{"formula": "Pd₄Pt₅Zn", "sg": "No. 123", "xc": "r2SCAN", "states at Fermi level with spin-orbit coupling [per eV per atom]": 1.34}
{"formula": "FePt₉In₂", "sg": "No. 123", "xc": "r2SCAN", "states at Fermi level with spin-orbit coupling [per eV per atom]": 0.67}